First-principles data

Within PBEsol, YInCu (space group I4mm) is found to have a heat of formation of -0.25 eV per atom. RuAgBrCl<sub>6</sub> (space group P1, No. 1) was studied in r2SCAN+rVV10, where its Ag local moment equals 0.10 μ_B and its Ru local moment equals 1.13 μ_B. Within r2SCAN, a (211) slab of ZnNb<sub>4</sub>Si (space group P4/mcc, No. 124) is found to have a surface energy γ of 2.41 J m-2. Within HSE06 with spin–orbit coupling, n-type carriers in SnInAgS<sub>4</sub> (space group Imma, No. 74) is found to have a peak relaxation-time-normalized power factor at room temperature with S at least 100 μV K⁻¹ in absolute value of 1.7 ×10¹⁰ W/(m K² s), a peak relaxation-time-normalized power factor at 600 K with S at least 100 μV K⁻¹ in absolute value of 5.0 ×10¹⁰ W/(m K² s) and a peak relaxation-time-normalized power factor at 900 K with S at least 100 μV K⁻¹ in absolute value of 17 ×10¹⁰ W/(m K² s). Within r2SCAN, cesium hexafluoroniobate (CsNbF<sub>6</sub>) (space group R-3m, No. 166) is found to have a minimum optical phonon frequency ω<sub>min</sub> at the Γ point (imaginary modes negative) of 21.65 cm-1, an average electronic part of the relative permittivity of 2.103, an isotropically averaged refractive index n(λ → ∞) of 1.450 and a birefringence n<sub>∥</sub> − n<sub>⊥</sub> relative to the optic axis of 0.007. PtBi on SiGe(110) was studied in r2SCAN with HSE06 band edges (remark: this method failed its lab check), where its φ<sub>Bn</sub> equals 0.84 eV and its φ<sub>Bp</sub> equals 0.19 eV. YCuZnP2 (space group P3m1) was studied in r2SCAN shifted to the HSE06 gap, where its calculated offset of the absorption onset above the band gap equals 1.05 eV, its threshold energy for direct absorption of 10 per micrometer equals 1.88 eV, its direct absorption coefficient at 589 nm equals 40 per μm and its theoretical maximum power conversion efficiency of a 0.5 μm thick solar cell from direct absorption equals 5.6 %. Within PBEsol, SnPdTe<sub>2</sub> (space group R-3m, No. 166) is found to have a compression modulus of 74 GPa. MnEuH<sub>5</sub> (space group Pnma, No. 62) was studied in r2SCAN, where its minimum manganese–hydrogen bond distance d<sub>min</sub> equals 1.60 Å and its minimum europium–hydrogen bond distance d<sub>min</sub> equals 2.38 Å. Within r2SCAN, ZrInS<sub>2</sub> (space group P-3m1, No. 164) is found to have a perceptual lightness L* of 57, an a* of -4, a yellowness (b*) of -21 and a CIELAB chroma C* of 22. C14 Laves phase Fe<sub>2</sub>Nb was studied in r2SCAN, where its ħω_p equals 2.75 eV, its root-mean-square Fermi velocity equals 2.18 ×10⁵ m/s, its product of resistivity and mean free path equals 15.7 ×10⁻¹⁶ Ω m², its lowest Drude plasma frequency equals 2.64 eV, its maximum Drude plasma frequency equals 2.80 eV and its resistivity–mean free path product along the best axis equals 15.4 ×10⁻¹⁶ Ω m². Pd<sub>6</sub>ScLa (space group P4/mmm, No. 123) was studied in r2SCAN, where its compression modulus equals 135 GPa. Within r2SCAN+rVV10, a self-trapped hole in chalcopyrite InAlAs2 (space group I-42d) (remark: no self-trapped carrier was found) is found to have an energy gain of the trapped state over the delocalized state of 0.00 eV. TaCl3 (space group C2/m) was studied in PET-MAD (a learned potential that was trained on r2SCAN), at its own relaxed structure and not DFT's, where its heat of formation equals -1.42 eV per atom. In the lab, TaCl3 (phase not stated) shows a formation enthalpy of -130.5 kcal/mol (298 K). PtPdSr<sub>2</sub>Sb<sub>2</sub> (space group Pc, No. 7) (on the lattice of Sr2PdPtAs2) was studied in PBEsol, where its minimum optical phonon frequency ω<sub>min</sub> at the Γ point (imaginary modes negative) equals 30.08 cm-1. Ga<sub>3</sub>Ba<sub>3</sub>N<sub>5</sub> (space group P-1, No. 2) was studied in r2SCAN, where its 44 component of the elastic stiffness tensor in Voigt notation equals 54.5 GPa, its 55 component of the elastic stiffness tensor in Voigt notation equals 39.8 GPa, its 66 component of the elastic stiffness tensor in Voigt notation equals 30.9 GPa, its 14 component of the elastic stiffness tensor in Voigt notation equals -9.8 GPa, its 15 component of the elastic stiffness tensor in Voigt notation equals 7.8 GPa and its 16 component of the elastic stiffness tensor in Voigt notation equals -3.5 GPa. GaNiTa (space group F-43m, No. 216) was studied in r2SCAN, where its one-dimensional rms displacement of Ta atoms at 298 K equals 0.056 Å, its one-dimensional rms displacement of Ni atoms at 298 K equals 0.059 Å and its one-dimensional rms displacement of Ga atoms at 298 K equals 0.063 Å. Within r2SCAN shifted to the HSE06 gap with spin–orbit coupling, BiCsGeS<sub>4</sub> (space group P2<sub>1</sub>/c, No. 14) is found to have a refractive index at 589 nm nearly normal to the ab plane of 2.69, a n (E ∥ b, λ = 589 nm) of 2.91 and a n (λ = 589 nm, E at 10° to a) of 2.94. Within r2SCAN, the (100) surface of InAl2P2Sb (space group Imm2) (12.3 Å film) is found to have a surface EA of 4.19 eV. Within r2SCAN, Ga<sub>2</sub>Co<sub>15</sub>Pr<sub>2</sub> (space group R-3m, No. 166) is found to have a heat of formation of -0.03 eV per atom. PtTaZr (space group P4/nmm, No. 129) was studied in PET-OMat-S (machine-learned potential), where its G<sub>H</sub> equals 40.10 GPa, its isotropic Young's modulus in the Voigt–Reuss–Hill (VRH) scheme equals 110.4 GPa, its single-crystal elastic constant C11 equals 208.3 GPa, its single-crystal elastic constant C12 equals 139.8 GPa, its single-crystal elastic constant C13 equals 134.6 GPa and its single-crystal elastic constant C33 equals 149.4 GPa. ZnCuNa<sub>2</sub>F<sub>8</sub> (space group Cmmm, No. 65) was studied in r2SCAN, where its calculated energy gap E<sub>g</sub> in the insulating spin channel equals 1.73 eV. Within r2SCAN with spin–orbit coupling, cubic potassium antimonide is found to have an energy separation between the VBM and the split-off band of 0.44 eV, a valence-band spin splitting Δ<sub>v</sub> of 0.00 meV, a spin-splitting coefficient α<sub>VB</sub> of 0.00 eV Å, an energy separation of the spin-split conduction bands of 0.00 meV and a spin-splitting coefficient α for conduction electrons of 0.00 eV Å. AuPd<sub>2</sub>Br<sub>6</sub> (space group C2/m, No. 12) was studied in r2SCAN+rVV10, where its heat of formation equals -0.23 eV per atom.